Cu4PtRh (P4/mmm) was studied in r²SCAN+SOC, where its volume of the conventional unit cell (6 atoms) equals 75.30 Å³ and its volume per atom equals 12.55 Å³. Mg7Cd3Zn2As8 (Pmm2) was studied in DFT-r2SCAN, where its volume of the conventional unit cell (40 atoms) equals 946.8 Å³. Within DFT-r2SCAN, CdInLa2 (Fm-3m) is found to have a volume of the conventional unit cell of 493.8 Å³ and a number of atoms in the cell of 16. PbSr4Te5 (I4/mmm) was studied in DFT-PBEsol, where its volume of the conventional unit cell equals 711.5 Å³, its number of formula units Z equals 2 and its volume per atom equals 35.58 Å³. HfK2O3 (P63/mcm) was studied in DFT-r2SCAN, where its volume of the conventional unit cell (24 atoms) equals 361.4 Å³ and its volume per atom equals 15.06 Å³. Within PET-MAD-S 1.6 (machine-learned potential), FHMg (F-43m) is found to have a volume of the conventional unit cell (12 atoms) of 114.6 Å³ and a volume per atom of 9.551 Å³. CaCuRh (Pnma) was studied in DFT-r2SCAN, where its volume of the conventional unit cell equals 217.6 Å³ and its number of atoms in the cell equals 12. Within AM05, NiAs-type BaO (P63/mmc) is found to have a volume of the conventional unit cell (4 atoms) of 80.89 Å³. Within DFT-PBEsol, IrO8W3 (Immm) is found to have a volume of the conventional unit cell of 265.4 Å³ and a number of atoms in the cell of 24. Al2AsGa2P3 (Pm) was studied in rSCAN, where its volume of the conventional unit cell equals 168.6 Å³ and its number of formula units Z equals 1. HfN4Nb2Zr (P3m1) was studied in r²SCAN+D3(BJ)-ATM, where its volume of the conventional unit cell equals 89.19 Å³, its number of atoms in the cell equals 8 and its volume per atom equals 11.15 Å³. Within DFT-PBEsol, Cl2CuO2Sr2 (I4/mmm) is found to have a volume of the conventional unit cell (Z = 2) of 240.1 Å³ and a volume per atom of 17.15 Å³. Within DFT-PBEsol, B10BiHg2Sc6 (P3m1) is found to have a volume of the conventional unit cell (Z = 1) of 244.5 Å³. CaHf2O6Sr (Imm2) was studied in MS0, where its volume of the conventional unit cell equals 264.3 Å³, its number of formula units Z equals 2 and its volume per atom equals 13.21 Å³. Within r²SCAN+rVV10, CsSbSe2 (P-1) is found to have a volume of the conventional unit cell (Z = 4) of 567.2 Å³. Within PET-OMAD-S (machine-learned potential), MoB (P-6m2) is found to have a volume of the conventional unit cell (2 atoms) of 22.25 Å³.